First-principles data

Compound & Space group & Theory & Remark & Total magnetic moment [μB per formula unit] \\
\hline
MnSn & P6$_{3}$/mmc, #194 & PBE & - & 0.00 \\
Dy(IO$_{3}$)$_{3}$ (dysprosium iodate) & P2$_{1}$/c, #14 & r²SCAN & 4f moments left out & 0.00 \\
CuMgInTe$_{3}$ & P-4, #81 & r²SCAN & - & 0.00 \\
Ca$_{4}$Ag$_{3}$Ge & Pmn2$_{1}$, #31 & r²SCAN & - & 0.00 \\
Mo3VTe8 & P-6m2 & rev-vdW-DF2 & another spin order may be lower & 0.77 \\
V$_{2}$RuAg & I4/mmm, #139 & r²SCAN & - & 0.00 \\
CoCuIn2 & P-6m2 & revPBE & another spin order may be lower & 0.85 \\
Hg$_{2}$TcF$_{5}$ & C2/m, #12 & r2SCAN+rVV10 & - & 3.21 \\